DFT results

Rb2KCaCl5 (space group Immm)
functional: r2SCAN+rVV10
V/N: 33.3 Å³/atom

MgSb2Se4 (space group C2/m)
functional: r2SCAN+rVV10
compression modulus: 20 GPa

Si2N3H (space group Cmc21)
functional: DFT (r2SCAN)
silicon electric field gradient (Vzz): -1.37 ×10²¹ V/m²
electric field gradient asymmetry η at the silicon nucleus: 0.63
hydrogen electric field gradient (Vzz): 3.58 ×10²¹ V/m²
electric field gradient asymmetry η at the hydrogen nucleus: 0.14
H quadrupolar coupling magnitude: 0.247 MHz
highest NQR transition frequency for H: 0.194 MHz

AgInGa2 (space group P21/m)
functional: DFT (r2SCAN)
hyperbolic bandwidth: 0.00 eV
mean imaginary dielectric constant ε₂ due to interband transitions at wavelengths of 800 to 2500 nm: 52

Na2GeO3 (space group Cc), He interstitial defect (He_{i})
functional: DFT (r2SCAN)
M_tot(host cell + one He atom) − M_tot(host cell): 0.00 μ_B

GaAl6N3As4 (space group C2/m)
functional: DFT (r2SCAN)
E_form: -0.48 eV/atom

AgBiIn4S8 (space group R3m), holes
functional: HSE06 + SOC
peak thermoelectric power factor per relaxation time at room temperature: 20 ×10¹⁰ W/(m K² s)
peak thermoelectric power factor per relaxation time at 600 K: 28 ×10¹⁰ W/(m K² s)
peak thermoelectric power factor per relaxation time at 900 K: 30 ×10¹⁰ W/(m K² s)

ErNi4P2 (space group P42/mnm)
functional: DFT (r2SCAN)
remark: 4f moments left out
magnetic moment: 0.00 μ_B/atom